GaLiSe₄Zn₂ [I4̄2m, tetragonal] / r2SCAN meta-GGA / unit cell volume (16 atoms) 366.6 Å³
BSb [R-3m] / MACE-MPA-0 (machine-learned potential) / unit cell volume (hexagonal axes, Z = 6) 226.6 Å³
Cr3Si-type SiTa₃ / DFT (PBEsol) / unit cell volume (8 atoms) 130.4 Å³
C₅HfTa₃W [Imm2, orthorhombic] / DFT (PBEsol) / unit cell volume (20 atoms) 220.3 Å³
N₂SbU₂ [I4/mmm, tetragonal] / r2SCAN meta-GGA / unit cell volume (Z = 2) 188.2 Å³
BeGe₂MgP₄ [I4̄, tetragonal] / B3LYP / unit cell volume (Z = 2) 325.1 Å³
TiNb6Ga [Amm2] / PET-OMat-S (machine-learned potential) / unit cell volume (Z = 2) 285.0 Å³
Rb2AlF5 [P4/mmm] / DFT (PBE) / unit cell volume (Z = 1) 153.2 Å³
BiRuSe [P2₁/c, monoclinic] / PET-OMAD-S (machine-learned potential) / unit cell volume 248.5 Å³ / number of formula units Z 4
P₃S₄Y₈ [C2/m, monoclinic] / r2SCAN meta-GGA / unit cell volume (30 atoms) 689.4 Å³
Ge₂Mo₃V₃ [R32, rhombohedral] / TM / unit cell volume (hexagonal axes) 337.3 Å³ / number of formula units Z 3
N₄NbW₂Zr [P6̄m2, hexagonal] / r2SCAN meta-GGA / unit cell volume (Z = 1) 85.40 Å³
NiPtSi₂ [Pm, monoclinic] / PET-OMat-S (machine-learned potential) / unit cell volume (16 atoms) 220.3 Å³
GST-124 [R3m, rhombohedral] / rev-vdW-DF2 / unit cell volume (hexagonal axes, Z = 3) 655.1 Å³ / volume per atom 31.19 Å³
CaMg₂S₃ [P3̄m1, trigonal] / PBEsol+D3(BJ) / unit cell volume (6 atoms) 109.9 Å³
AsPdTe [P2₁3, cubic] / rev-vdW-DF2 / unit cell volume (12 atoms) 258.5 Å³
AlBiHf [P4/nmm, tetragonal] / HSE06 hybrid DFT / unit cell volume (6 atoms) 137.7 Å³
B₃Be₃F₄NaO₉Sr₃ [R3m, rhombohedral] / r2SCAN meta-GGA / unit cell volume (hexagonal axes, Z = 3) 800.4 Å³
Cd₄Ir [Im3̄m, cubic] / r2SCAN meta-GGA / unit cell volume 240.6 Å³ / number of atoms in the cell 10
Ga3AlBN5 [R3m] / DFT (PBEsol) / unit cell volume (hexagonal axes, 30 atoms) 303.9 Å³ / volume per atom 10.13 Å³
Hg₅MgS₃Se₃ [P3m1, trigonal] / r2SCAN meta-GGA / unit cell volume (Z = 1) 326.6 Å³ / volume per atom 27.22 Å³
elemental sodium [Im3̄m, cubic] / DFT (PBEsol) / unit cell volume (2 atoms) 72.69 Å³ / volume per atom 36.34 Å³
C₂VW₂ [Immm, orthorhombic] / DFT (PBEsol) / unit cell volume (10 atoms) 109.8 Å³ / volume per atom 10.98 Å³
NaAlSe2 [I4/mcm] / r2SCAN+rVV10 / unit cell volume (16 atoms) 361.6 Å³ / volume per atom 22.60 Å³